DFT results

At the r²SCAN level, Ba$_{6}$In$_{2}$O (space group Fm-3m) shows a wavelength (dip in reflectance) of 450 nm and a reflectance (dip in reflectance) of 28 %.
According to r²SCAN+rVV10, Sr$_{2}$LaSe$_{3}$ (space group C2/m) has a wavelength (dip in reflectance) of 750 nm and a reflectance (dip in reflectance) of 7 %.
According to r²SCAN, Zr$_{2}$TiAgC (space group P4/mmm) has a wavelength (dip in reflectance) of 670 nm and a reflectance (dip in reflectance) of 45 %.
At the r²SCAN level, SrPd$_{2}$Si$_{2}$ (space group I4/mmm) shows a wavelength (dip in reflectance) of 420 nm and a reflectance (dip in reflectance) of 29 %.
At the r²SCAN level, Fe3Sn (space group I4/mmm) shows a wavelength (dip in reflectance) of 510 nm and a reflectance (dip in reflectance) of 45 %.
According to r²SCAN, MgNi$_{6}$Zn$_{6}$ (space group Immm) has a wavelength (dip in reflectance) of 440 nm and a reflectance (dip in reflectance) of 46 %.
According to r²SCAN+U, Sr2FeSnO6 (space group P4/mmm) has a wavelength (dip in reflectance) of 600 nm and a reflectance (dip in reflectance) of 12 %.
At the r²SCAN level, WCo$_{3}$ (space group I4/mmm) shows a wavelength (dip in reflectance) of 550 nm and a reflectance (dip in reflectance) of 57 %.
According to r²SCAN, Mg$_{2}$Hf$_{2}$Zr (space group I4/mmm) has a wavelength (dip in reflectance) of 400 nm and a reflectance (dip in reflectance) of 53 %.